Computed values

Mg₂SnO₃ (P2/m) was studied in HSE06, where its computed bandgap energy equals 0.3 eV.

A random solid solution of CuAl₀.₇₅Ga₀.₂₅Se₂ (I4̄2d) was studied in HSE06, where its computed bandgap energy equals 2.0 eV.

Pd₅SnSi (P4/mmm) was studied in r2SCAN, where its computed bandgap energy equals 0.0 eV.

Within HSE06, NiFe₃Cr₂(PO₄)₆ (P1) is found to have a computed bandgap energy of 1.5 eV.

A random solid solution of GaN₀.₉₂₉As₀.₀₇₁ (P6₃mc) was studied in HSE06, where its computed bandgap energy equals 1.9 eV.

Cd₅HgSTe₅ (Pmm2) was studied in M05, where its computed bandgap energy equals 2.1 eV.

La₂FeRuGe₂ (P2₁/m) (2 + 2 superlattice) was studied in r2SCAN, where its computed bandgap energy equals 0.0 eV.

KBiO₂ (C2/c) was studied in GW (G0W0@r2SCAN), where its computed bandgap energy equals 3.4 eV.

calcium polonide (P6₃/mmc) was studied in HSE06, where its computed bandgap energy equals 2.2 eV.

Within HSE06+D3(BJ), C₂H₃CuClN (P2₁/m) is found to have a computed bandgap energy of 4.1 eV.

Within HSE06, fergusonite LuNbO4 (C2/c) (+2% biaxial strain in the (001) plane, other dimensions held) is found to have a computed bandgap energy of 5.4 eV.

ordered Ba₀.₅Ca₀.₅AgAs (P3̄m1) (+0.75% uniaxial strain along [11-20]) was studied in r2SCAN0, where its computed bandgap energy equals 1.4 eV.

Within HSEsol, LiCuGa₂Se₄ (I4̄) is found to have a computed bandgap energy of 2.2 eV.

MgSn₂Br₆ (C2/m) was studied in M06-SX, where its computed bandgap energy equals 3.4 eV.

Within HSEsol, Sr₆AsP₂At₃ (C2/c) is found to have a computed bandgap energy of 2.2 eV.

Within r2SCAN, CsInTe₂ (I4̄2d) is found to have a computed bandgap energy of 1.5 eV. Experimentally, CsInTe2 (I4/mcm) has a band gap of 2.16 eV.